Computed values

According to r²SCAN, orthorhombic FeRuPt14 intermetallic in Amm2 has a nearest neighbours (Fe–Pt) of 2.71 Å, a nearest neighbours (Ru–Pt) of 2.72 Å and a nearest neighbours (Pt–Pt) of 2.73 Å.
At the r²SCAN+rVV10 level, monoclinic rubidium silver plutonium chloride (Rb3Ag2PuCl9) in C2/m shows a nearest neighbours (Ag–Cl) of 2.56 Å, a nearest neighbours (Pu–Cl) of 2.61 Å and a nearest neighbours (Rb–Cl) of 3.31 Å.
According to r²SCAN, tetragonal calcium hafnium vanadium oxide (CaHfV2O8) in I-4m2 has a nearest neighbours (V–O) of 1.70 Å, a nearest neighbours (Hf–O) of 2.17 Å and a nearest neighbours (Ca–O) of 2.28 Å.
At the r²SCAN level, Ba4InPu3O12 in Im-3m shows a nearest neighbours (Pu–O) of 2.16 Å, a nearest neighbours (In–O) of 2.18 Å and a nearest neighbours (Ba–O) of 3.07 Å.
At the r²SCAN level, Rh5Pt in Cmmm shows a nearest neighbours (Rh–Rh) of 2.66 Å and a nearest neighbours (Rh–Pt) of 2.70 Å.
According to r²SCAN+rVV10, monoclinic C12H14Br2I4N2Pb in P2_1/c has a nearest neighbours (N–H) of 1.03 Å, a nearest neighbours (H–C) of 1.08 Å, a nearest neighbours (C–C) of 1.38 Å, a nearest neighbours (C–Br) of 1.90 Å, a nearest neighbours (H–I) of 2.55 Å and a nearest neighbours (Pb–I) of 3.19 Å.
At the r²SCAN+rVV10 level, trigonal hafnium zirconium selenide (HfZr2Se6) in P-31m shows a nearest neighbours (Hf–Se) of 2.67 Å and a nearest neighbours (Zr–Se) of 2.69 Å.
According to r²SCAN, orthorhombic strontium indium germanide (Sr3In8Ge3) in Immm has a nearest neighbours (In–Ge) of 2.83 Å, a nearest neighbours (In–In) of 2.87 Å, a nearest neighbours (Sr–Ge) of 3.28 Å and a nearest neighbours (Sr–In) of 3.58 Å.
According to r²SCAN, orthorhombic scandium iridium antimonide (Sc2Ir5Sb) in Pbam has a nearest neighbours (Sc–Ir) of 2.69 Å, a nearest neighbours (Ir–Sb) of 2.71 Å and a nearest neighbours (Ir–Ir) of 2.74 Å.
At the r²SCAN level, tetragonal Y2Au4Ga3Al intermetallic in P-4m2 shows a nearest neighbours (Au–Ga) of 2.46 Å, a nearest neighbours (Au–Al) of 2.57 Å and a nearest neighbours (Y–Ga) of 3.24 Å.
At the r²SCAN level, rhombohedral Ca3LaMg8 intermetallic in R3m shows a nearest neighbours (Mg–Mg) of 3.10 Å, a nearest neighbours (La–Mg) of 3.63 Å and a nearest neighbours (Ca–Mg) of 3.64 Å.
At the r²SCAN level, Ca2Ag in P-62m shows a nearest neighbours (Ca–Ag) of 3.10 Å.
At the r²SCAN+rVV10 level, monoclinic thallium americium selenide (Tl3AmSe3) in P2_1/m shows a nearest neighbours (Am–Se) of 2.89 Å and a nearest neighbours (Tl–Se) of 3.01 Å.
At the r²SCAN level, tetragonal Zr2FePdCu2In2 in P-4m2 shows a nearest neighbours (Cu–In) of 2.76 Å, a nearest neighbours (Fe–In) of 2.76 Å, a nearest neighbours (Zr–Cu) of 2.78 Å, a nearest neighbours (Zr–Fe) of 2.78 Å and a nearest neighbours (Zr–Pd) of 2.80 Å.
At the r²SCAN level, rhombohedral tantalum niobium carbide (TaNbC2) in R-3m shows a nearest neighbours (Ta–C) of 2.22 Å and a nearest neighbours (Nb–C) of 2.25 Å.
At the r²SCAN+rVV10 level, monoclinic platinum indium bismuth selenide (PtIn2Bi2Se2) in C2/m shows a nearest neighbours (Pt–In) of 2.63 Å, a nearest neighbours (In–Se) of 2.69 Å and a nearest neighbours (Pt–Bi) of 2.77 Å.
According to r²SCAN, hexagonal cerium palladium silicide (Ce2PdSi3) in P6/mmm has a nearest neighbours (Si–Si) of 2.35 Å, a nearest neighbours (Pd–Si) of 2.41 Å, a nearest neighbours (Ce–Si) of 3.18 Å and a nearest neighbours (Ce–Pd) of 3.20 Å.
According to r²SCAN, tetragonal Mg2NiPd intermetallic in P4/mmm has a nearest neighbours (Mg–Ni) of 2.64 Å and a nearest neighbours (Mg–Pd) of 2.71 Å.
At the r²SCAN+rVV10 level, rhombohedral rubidium cerium yttrium sulfide (Rb3Ce3YS8) in R-3m shows a nearest neighbours (Y–S) of 2.76 Å, a nearest neighbours (Ce–S) of 2.81 Å and a nearest neighbours (Rb–S) of 3.33 Å.
According to r²SCAN, monoclinic Y3Pt4Ga7 intermetallic in C2/m has a nearest neighbours (Pt–Ga) of 2.52 Å, a nearest neighbours (Y–Pt) of 2.99 Å and a nearest neighbours (Y–Ga) of 3.00 Å.
At the r²SCAN level, tetragonal YBi2O4I in P4/mmm shows a nearest neighbours (Bi–O) of 2.24 Å, a nearest neighbours (Y–O) of 2.39 Å and a nearest neighbours (Bi–I) of 3.65 Å.
At the r²SCAN level, Y4IrGa12 in Im-3m shows a nearest neighbours (Ir–Ga) of 2.51 Å, a nearest neighbours (Ga–Ga) of 2.77 Å and a nearest neighbours (Y–Ga) of 3.03 Å.
According to r²SCAN, SrMgCu2Ge2 in P-3m1 has a nearest neighbours (Cu–Ge) of 2.47 Å, a nearest neighbours (Mg–Cu) of 2.73 Å and a nearest neighbours (Sr–Ge) of 3.24 Å.
At the r²SCAN level, tetragonal Pd14AlSn intermetallic in P4/mmm shows a nearest neighbours (Pd–Al) of 2.71 Å, a nearest neighbours (Pd–Pd) of 2.73 Å and a nearest neighbours (Pd–Sn) of 2.75 Å.